r²SCAN run on InAlS2 (space group C2/c), on the lattice of InAlSe2 finished: calculated band gap = 1.45 eV
HSE06 with spin–orbit coupling run on RhSbAs (space group P21/c) finished: intrinsic conductivity per unit relaxation time (σ/τ) along the best-conducting principal axis at T = 300 K = 6e-05 ×10¹⁸ per Ω m s, intrinsic conductivity per unit relaxation time (σ/τ) along the best-conducting principal axis at T = 600 K = 0.061 ×10¹⁸ per Ω m s, intrinsic conductivity per unit relaxation time (σ/τ) along the best-conducting principal axis at T = 900 K = 0.79 ×10¹⁸ per Ω m s, undoped electrical conductivity over relaxation time along the second principal axis at 300 K = 3e-05 ×10¹⁸ per Ω m s, undoped electrical conductivity over relaxation time along the second principal axis at 600 K = 0.034 ×10¹⁸ per Ω m s, undoped electrical conductivity over relaxation time along the second principal axis at 900 K = 0.48 ×10¹⁸ per Ω m s